We ran r²SCAN on Ti₄NiBi₂ [I4/mcm] and found that its density of states at the Fermi level is 0.41 per eV per atom.
We ran r²SCAN on La₃Co₂Si₂N₃ [I4/mmm] and found that its density of states at the Fermi level is 0.35 per eV per atom.
When Zr₆CoGe₂ [P-62m] is calculated with r²SCAN, the density of states at the Fermi level is 1.13 per eV per atom.
We ran r²SCAN on Pd₆ScO₈ [Fm-3m] and found that its density of states at the Fermi level is 0.54 per eV per atom.
We ran r²SCAN on Sc₂Zn₆Si₃ [P-62m] and found that its density of states at the Fermi level is 0.21 per eV per atom.
When HfVTe₄ [P2/m] is calculated with r2SCAN+rVV10, the density of states at the Fermi level is 0.34 per eV per atom.
When Ca₂Au₁₅Sb₂ [R-3m] is calculated with r²SCAN, the density of states at the Fermi level is 0.29 per eV per atom.
When PtAuBi [F-43m] is calculated with r²SCAN, the density of states at the Fermi level is 0.38 per eV per atom.
We ran r²SCAN on Sc3Zn2 [P4/mmm] and found that its density of states at the Fermi level is 0.80 per eV per atom.
We ran r²SCAN on La₅Cu₄GaAl₁₅ [I4mm] and found that its density of states at the Fermi level is 0.22 per eV per atom.
When Ni₅Cu₂Ga [I4/mmm] is calculated with r²SCAN, the density of states at the Fermi level is 0.54 per eV per atom.
We ran r²SCAN on Lu₂Ir₃Si₅ [Ibam] and found that its density of states at the Fermi level is 0.31 per eV per atom.
We ran r²SCAN on BaAu₄ [I4/mmm] and found that its density of states at the Fermi level is 0.18 per eV per atom.
When Ba₂AgAu₄In₃ [P-4m2] is calculated with r²SCAN, the density of states at the Fermi level is 0.50 per eV per atom.
We ran r²SCAN on YbCo₃ [R-3m] and found that its density of states at the Fermi level is 1.02 per eV per atom.
When Hf₂MnCo₂ [Immm] is calculated with r²SCAN, the density of states at the Fermi level is 0.67 per eV per atom.